Simulation summary

| Compound | Space group | Functional | Result | expt. |
|---|---|---|---|---|
| cubic perovskite F3HgRb | - | r²SCAN | density 6.09 g/cm³; cohesive energy of the solid 2.93 eV atom⁻¹ | - |
| NaYSi2O4(OH)4 | P21 | r2SCAN+rVV10 | density 3.30 g/cm³; formation energy ΔEcp relative to the most competing phases 1 meV per atom; cohesive energy of the solid 5.36 eV atom⁻¹ | - |
| calcium nitride chloride | No. 166 | r²SCAN | density 2.84 g/cm³; formation energy ΔEcp relative to the most competing phases -135 meV per atom; cohesive energy of the solid 4.39 eV atom⁻¹ | - |
| AsCuNa2 | No. 194 | r2SCAN+rVV10 | density 4.00 g/cm³; formation energy ΔEcp relative to the most competing phases 97 meV per atom; cohesive energy of the solid 2.73 eV atom⁻¹ | - |
| CsMgSb | No. 129 | GGA-PBE | density 4.11 g/cm³; cohesive energy of the solid 2.23 eV atom⁻¹ | - |
| AsNi2PSr | No. 129 | r²SCAN | density 5.89 g/cm³; formation energy ΔEcp relative to the most competing phases 67 meV per atom; cohesive energy of the solid 4.27 eV atom⁻¹; N(EF) 0.61 per eV per atom | - |
| NaGaI2 | Cmcm | r2SCAN+rVV10 | density 4.43 g/cm³; formation energy ΔEcp relative to the most competing phases 76 meV per atom; cohesive energy of the solid 2.63 eV atom⁻¹ | - |
| CrLiS2 | No. 164 | r2SCAN+rVV10 | density 3.30 g/cm³; formation energy ΔEcp relative to the most competing phases -81 meV per atom; cohesive energy of the solid 4.19 eV atom⁻¹ | density 3.26 g/cm³ (ordered NiAs type, X-ray density, X-ray diffraction) |